According to HSE06+D3, Ca$_3$At$_4$I$_2$ in P$\bar{1}$, #2 has an average nearest-neighbor distance around I (CN = 3) of 3.148 Å.